Hf4MoZn3 [P4/mmm] by r2SCAN meta-GGA => single-crystal elastic constant C11 192 GPa, single-crystal elastic constant C12 109 GPa, single-crystal elastic constant C13 100 GPa, single-crystal elastic constant C33 166 GPa, single-crystal elastic constant C44 75.4 GPa, single-crystal elastic constant C66 81.1 GPa
cubic Ti6PtZn [Pm-3] by r2SCAN meta-GGA => single-crystal elastic constant C11 237 GPa, single-crystal elastic constant C12 88.8 GPa, single-crystal elastic constant C44 49.9 GPa
monoclinic VWAs4 [Cm] by r2SCAN meta-GGA => single-crystal elastic constant C11 308 GPa, single-crystal elastic constant C12 67.4 GPa, single-crystal elastic constant C13 64.3 GPa, single-crystal elastic constant C22 232 GPa, single-crystal elastic constant C23 96.3 GPa, single-crystal elastic constant C33 256 GPa
trigonal RbCu3O2 [P-3m1] by r2SCAN meta-GGA => single-crystal elastic constant C11 46.4 GPa, single-crystal elastic constant C12 20.9 GPa, single-crystal elastic constant C13 10.5 GPa, single-crystal elastic constant C33 23.7 GPa, single-crystal elastic constant C44 6.5 GPa, single-crystal elastic constant C14 3.1 GPa
hexagonal MoI3 [P63/mcm] by r2SCAN+U+rVV10 => single-crystal elastic constant C11 22.8 GPa, single-crystal elastic constant C12 5.4 GPa, single-crystal elastic constant C13 4.2 GPa, single-crystal elastic constant C33 44.7 GPa, single-crystal elastic constant C44 2.6 GPa
triclinic C8H6N2O2 [P-1] by r2SCAN+rVV10 => single-crystal elastic constant C45 -2.0 GPa, single-crystal elastic constant C46 -3.2 GPa, single-crystal elastic constant C56 4.2 GPa
monoclinic Hf2VS4 [C2/m] by r2SCAN meta-GGA => single-crystal elastic constant C46 -3.3 GPa
beta-Ta3Ge by r2SCAN meta-GGA => single-crystal elastic constant C11 307 GPa, single-crystal elastic constant C12 191 GPa, single-crystal elastic constant C13 152 GPa, single-crystal elastic constant C33 319 GPa, single-crystal elastic constant C44 85.9 GPa, single-crystal elastic constant C66 105 GPa
monoclinic Sc3CuGa3 [C2/m] by r2SCAN meta-GGA => single-crystal elastic constant C11 169 GPa, single-crystal elastic constant C12 56.2 GPa, single-crystal elastic constant C13 52.3 GPa, single-crystal elastic constant C22 156 GPa, single-crystal elastic constant C23 63.1 GPa, single-crystal elastic constant C33 152 GPa
rhombohedral Ca2Mg3Ga [R-3m] by r2SCAN meta-GGA => single-crystal elastic constant C11 68.6 GPa, single-crystal elastic constant C12 20.4 GPa, single-crystal elastic constant C13 17.4 GPa, single-crystal elastic constant C33 76.0 GPa, single-crystal elastic constant C44 24.5 GPa, single-crystal elastic constant C14 7.1 GPa
tetragonal Ta5Nb4Fe [P4/mmm] by r2SCAN meta-GGA => single-crystal elastic constant C11 259 GPa, single-crystal elastic constant C12 148 GPa, single-crystal elastic constant C13 151 GPa, single-crystal elastic constant C33 268 GPa, single-crystal elastic constant C44 47.5 GPa, single-crystal elastic constant C66 44.5 GPa
cubic Fe3Sb [Fm-3m] by r2SCAN meta-GGA => single-crystal elastic constant C11 146 GPa, single-crystal elastic constant C12 127 GPa, single-crystal elastic constant C44 84.9 GPa
monoclinic Ca2YScS4 [P2/m] by r2SCAN meta-GGA => single-crystal elastic constant C11 149 GPa, single-crystal elastic constant C12 38.1 GPa, single-crystal elastic constant C13 52.0 GPa, single-crystal elastic constant C22 148 GPa, single-crystal elastic constant C23 52.0 GPa, single-crystal elastic constant C33 135 GPa
orthorhombic InBr2 [Pnna] by r2SCAN+rVV10 => single-crystal elastic constant C11 27.8 GPa, single-crystal elastic constant C12 12.4 GPa, single-crystal elastic constant C13 11.6 GPa, single-crystal elastic constant C22 21.2 GPa, single-crystal elastic constant C23 9.4 GPa, single-crystal elastic constant C33 25.8 GPa
tetragonal Mg30MnVO32 [P4/mmm] by r2SCAN+U => single-crystal elastic constant C11 311 GPa, single-crystal elastic constant C12 95.2 GPa, single-crystal elastic constant C13 95.3 GPa, single-crystal elastic constant C33 311 GPa, single-crystal elastic constant C44 149 GPa, single-crystal elastic constant C66 149 GPa
monoclinic NaVSi2O6 [C2/c] by r2SCAN+U => single-crystal elastic constant C11 228 GPa, single-crystal elastic constant C12 93.1 GPa, single-crystal elastic constant C13 54.8 GPa, single-crystal elastic constant C22 210 GPa, single-crystal elastic constant C23 64.1 GPa, single-crystal elastic constant C33 289 GPa